According to r²SCAN, elpasolite Cs₂NaBiF₆ [Fm3̄m] has an isochoric heat capacity C_V at T = 50 K of 103 J/(mol K), an isochoric heat capacity C_V at T = 100 K of 169 J/(mol K), an isochoric heat capacity C_V at T = 200 K of 218 J/(mol K), an isochoric heat capacity C_V at T = 298 K of 233 J/(mol K), an isochoric heat capacity C_V at T = 600 K of 245 J/(mol K) and an isochoric heat capacity C_V at T = 1000 K of 248 J/(mol K).
At the PBEsol+DMFT level, MgTiAu₂Si₂ [P6̄m2] (on the lattice of MgScAu2Si2) shows an electronic specific-heat coefficient γ of 12.990 mJ/(mol K²).
At the r²SCAN level, Zr₂FeCo [P4/mmm] shows an E_hull of 53 meV atom⁻¹, a cohesive energy of the solid of 5.37 eV/atom, a density of states at the Fermi level of 0.50 per eV per atom, a bare electronic specific heat coefficient γ of 4.72 mJ/(mol K²) and a mass density of 7.52 g/cc.
According to r²SCAN, MgMnFe₂C [P4/mmm] has an E_hull of 95 meV atom⁻¹, a cohesive energy of the solid of 4.31 eV/atom, a density of states at the Fermi level of 0.46 per eV per atom, a bare electronic specific heat coefficient γ of 5.35 mJ/(mol K²) and a mass density of 5.52 g/cc.
At the r²SCAN level, TiTa₂Au [P4mm] shows an E_hull of 100 meV atom⁻¹, a cohesive energy of the solid of 6.15 eV/atom, a density of states at the Fermi level of 0.91 per eV per atom, a bare electronic specific heat coefficient γ of 8.56 mJ/(mol K²), a mass density of 14.47 g/cc and a SOC-corrected formation energy of -0.167 eV/atom.
At the r2SCAN+rVV10 level, Ag₂ZnSiTe₄ [I4̄2m] shows a lattice vibrational entropy at 50 K of 72.8 J/(mol K), a lattice vibrational entropy at 100 K of 157.6 J/(mol K), a lattice vibrational entropy at 200 K of 272.8 J/(mol K), a lattice vibrational entropy at 298 K of 347.2 J/(mol K), a lattice vibrational entropy at 600 K of 483.2 J/(mol K) and a lattice vibrational entropy at 1000 K of 584.8 J/(mol K).
At the PBEsol+DMFT level, Sc2Ni2Si [Immm] shows an electronic specific-heat coefficient γ of 10.280 mJ/(mol K²).
According to r²SCAN, CaZrFe₂Si₂C [Cm] has an E_hull of 128 meV atom⁻¹, a cohesive energy of the solid of 5.30 eV/atom, a density of states at the Fermi level of 0.37 per eV per atom, a bare electronic specific heat coefficient γ of 6.02 mJ/(mol K²) and a mass density of 4.99 g/cc.
At the r²SCAN level, CuMnSe₂ [P4̄2m] shows an E_hull of 57 meV atom⁻¹, a cohesive energy of the solid of 3.57 eV/atom, a density of states at the Fermi level of 0.40 per eV per atom, a bare electronic specific heat coefficient γ of 3.80 mJ/(mol K²) and a mass density of 5.12 g/cc.
At the PBEsol+DMFT level, Nb₂Ir₃Co₃ [P6̄m2] (on the lattice of Mo2Ir3Co3) shows an electronic specific-heat coefficient γ of 19.136 mJ/(mol K²).
According to PBEsol+DMFT, BaNi₂P₂ [I4/mmm] (at 1.5 GPa) has an electronic specific-heat coefficient γ of 8.840 mJ/(mol K²).
According to r²SCAN, Sc₂Pd₄Au₃ [C2/m] has an E_hull of 44 meV atom⁻¹, a cohesive energy of the solid of 4.59 eV/atom, a density of states at the Fermi level of 0.46 per eV per atom, a bare electronic specific heat coefficient γ of 9.72 mJ/(mol K²), a mass density of 12.3 g/cc and a SOC-corrected formation energy of -0.739 eV/atom.
At the r²SCAN level, Li₅Au₆Sn [Immm] shows an E_hull of 5 meV atom⁻¹, a cohesive energy of the solid of 3.12 eV/atom, a density of states at the Fermi level of 0.20 per eV per atom, a bare electronic specific heat coefficient γ of 5.6 mJ/(mol K²), a mass density of 11.68 g/cc and a SOC-corrected formation energy of -0.475 eV/atom.
At the r²SCAN level, CuMnSbS₄ [Imma] shows a lattice vibrational entropy at 50 K of 21.0 J/(mol K), a lattice vibrational entropy at 100 K of 70.0 J/(mol K), a lattice vibrational entropy at 200 K of 158.2 J/(mol K), a lattice vibrational entropy at 298 K of 220.5 J/(mol K), a lattice vibrational entropy at 600 K of 337.4 J/(mol K) and a lattice vibrational entropy at 1000 K of 425.6 J/(mol K).
At the r2SCAN, harmonic, at constant volume level, SrZn12 [Fm-3c] shows an isochoric heat capacity at 298 K from r2SCAN harmonic lattice dynamics of 311 J/(mol K).
According to r2SCAN+rVV10, ZnNiMnTe₃ [P2₁/m] has an E_hull of 75 meV atom⁻¹, a cohesive energy of the solid of 3.29 eV/atom, a density of states at the Fermi level of 0.36 per eV per atom, a bare electronic specific heat coefficient γ of 5.04 mJ/(mol K²), a mass density of 6.36 g/cc and a SOC-corrected formation energy of -0.357 eV/atom.
According to r²SCAN, calcium hexafluorosilicate (CaSiF6) [R3̄] has a lattice vibrational entropy at 50 K of 18.4 J/(mol K), a lattice vibrational entropy at 100 K of 51.2 J/(mol K), a lattice vibrational entropy at 200 K of 114.4 J/(mol K), a lattice vibrational entropy at 298 K of 168.8 J/(mol K), a lattice vibrational entropy at 600 K of 288.0 J/(mol K) and a lattice vibrational entropy at 1000 K of 384.8 J/(mol K).
At the r²SCAN level, Sr₈Au₂Zn [C2/m] shows an E_hull of 85 meV atom⁻¹, a cohesive energy of the solid of 2.34 eV/atom, a density of states at the Fermi level of 0.96 per eV per atom, a bare electronic specific heat coefficient γ of 25.0 mJ/(mol K²), a mass density of 4.48 g/cc and a SOC-corrected formation energy of -0.285 eV/atom.
At the PBEsol+DMFT level, the (100) surface of CsVS2 [C2/c] (10.2 Å film) shows an electronic specific-heat coefficient γ of 31.620 mJ/(mol K²).
At the PBEsol+DMFT at 600 K with a fixed double counting level, CoRh2 [Immm] (double counting: fixed, bands: pbesol, kelvin: 600) shows a magnetic-ion contribution to the states at the poorer edge of the DMFT gap (0 if there is no gap or a wide band sets it) of 0.00 % and an electronic heat capacity coefficient by DMFT of 22.89 mJ/(mol K²).
According to r²SCAN, Zr₂TiIr₉ [P4/mmm] has an E_hull of 7 meV atom⁻¹, a cohesive energy of the solid of 7.47 eV/atom, a density of states at the Fermi level of 0.68 per eV per atom, a bare electronic specific heat coefficient γ of 19.1 mJ/(mol K²), a mass density of 17.99 g/cc and a SOC-corrected formation energy of -0.780 eV/atom.
According to r²SCAN, LaScNi17 [R3m] has an E_hull of 38 meV atom⁻¹, a cohesive energy of the solid of 4.71 eV/atom, a density of states at the Fermi level of 1.07 per eV per atom, a bare electronic specific heat coefficient γ of 47.7 mJ/(mol K²) and a mass density of 8.42 g/cc.
At the r²SCAN level, Lu₇Te [Cmcm] shows an E_hull of 14 meV atom⁻¹, a cohesive energy of the solid of 4.40 eV/atom, a density of states at the Fermi level of 0.99 per eV per atom, a bare electronic specific heat coefficient γ of 18.72 mJ/(mol K²), a mass density of 9.99 g/cc and a SOC-corrected formation energy of -0.327 eV/atom.
At the r²SCAN level, Ta₂Co [I4/mcm] shows an E_hull of 0.0 meV atom⁻¹, a cohesive energy of the solid of 7.06 eV/atom, a density of states at the Fermi level of 0.80 per eV per atom, a bare electronic specific heat coefficient γ of 5.64 mJ/(mol K²), a mass density of 15.23 g/cc and a SOC-corrected formation energy of -0.194 eV/atom.